DFT results

DFT-r2SCAN predicts that triclinic Al2Cu8Zn in P-1, triclinic has a plasma energy ħω_p of 8.29 eV, an RMS Fermi velocity of 10.7 ×10⁵ m/s, a figure of merit ρ0λ of 7.91 ×10⁻¹⁶ Ω m², a lowest Drude plasma frequency of 8.11 eV, a largest principal value of ωp of 8.46 eV and an electrical resistivity times electron mean free path (ρ·λ) for transport along the best axis of 7.63 ×10⁻¹⁶ Ω m².
DFT-r2SCAN gives tetragonal Pt12WZn3 in P4/mmm, tetragonal a principal EFG component Vzz at the W site of 3.35 ×10²¹ V/m² and an asymmetry parameter of the electric field gradient at W of 0.00.